RbKCa2Sb2 (space group P4mm)
functional: PBEsol
average high-frequency dielectric constant: 6.227
n∞ (orientational average): 2.495

Cs4TiSiAs4 (space group I222)
functional: HSE06
calculated band gap: 1.3 eV